First-principles data

Formula & Space group & Theory & Result \\
\hline
Ba2BrInO3 & P4/nmm, tetragonal & r2SCAN meta-GGA & unit cell volume (Z = 2) 283.4 Å³; volume per atom 20.24 Å³ \\
niobium molybdenum oxide NbMoO4 & Cmmm, orthorhombic & HSE06 hybrid DFT & unit cell volume (Z = 2) 140.4 Å³ \\
CdGaAsS & I212121 & r2SCAN+rVV10 & unit cell volume (Z = 4) 378.6 Å³ \\
Ge2Ir3Si2Zr & Pm, monoclinic & r2SCAN meta-GGA & unit cell volume (8 atoms) 135.1 Å³ \\
galena (PbS) & Fm-3m & DFT (PBEsol) & unit cell volume (Z = 4) 205.6 Å³ \\
ordered Ta0.125Nb0.875 & P4/mmm, tetragonal & r2SCAN meta-GGA & unit cell volume 144.3 Å³; number of atoms in the cell 8 \\
indium gallium aluminum arsenide InGaAlAs3 & P3m1, trigonal & PBE+D3(BJ) & unit cell volume 148.3 Å³; number of formula units Z 1 \\
Y-Pd-Al compound YPd2Al & R-3m, rhombohedral & r2SCAN meta-GGA & unit cell volume (hexagonal axes, Z = 3) 226.0 Å³ \\